Simulation summary

LDA predicts that PbMgSe2 (space group R-3m, #166) has a volume of the unit cell (hexagonal axes, 12 atoms) of 284.9 Å³.
r²SCAN+rVV10 predicts that MgGa2Hf2Se8 (space group P-3m1, #164) has a unit cell volume of 320.6 Å³, a number of atoms in the cell of 13 and a volume per atom of 24.66 Å³.
GGA-PBEsol predicts that NaTaO2 (space group P6_3/mmc, #194) has a unit cell volume (8 atoms) of 86.61 Å³.
MACE-MPA-0 (machine-learned potential) gives PdNiBi2 (space group P-3m1, #164) a conventional cell volume of 85.71 Å³ and a number of atoms in the cell of 4.